Calculations on Ca<sub>2</sub>Au<sub>2</sub>CoNiP<sub>4</sub> [C222] with PBEsol yield a spin polarisation in the vicinity of the Fermi level of -31.60 %.

With MS1, we obtain for a (0001) film of CoNi3Cu2 (about 12 Å thick, with Pt for the outermost Ni) (remark: doubtful) a spin polarisation in the vicinity of the Fermi level of -48.19 %.

Calculations on CeAs<sub>5</sub> [P2<sub>1</sub>/m] (at 4.5 GPa) with HSE06 (remark: doubtful) yield a spin polarisation in the vicinity of the Fermi level of 7.18 %.

Calculations on a two-dimensional crystal of NiI<sub>3</sub> [R-3] (1 layer) with rVV10 yield a spin polarisation in the vicinity of the Fermi level of 90.32 % and a largest local spin magnetic moment μ<sub>spin</sub> of 0.728 μB.

Calculations on Au<sub>2</sub>CrO<sub>2</sub> [P-3m1] (+1% biaxial strain in the (0001) plane) with r2SCAN+rVV10 yield a spin polarisation in the vicinity of the Fermi level of 85.14 %, a largest local spin magnetic moment μ<sub>spin</sub> of 2.424 μB, a strain energy E<sub>s</sub> of 2.318 meV/atom and an average of the two in-plane principal stresses (tension taken as positive) of 2.892 GPa.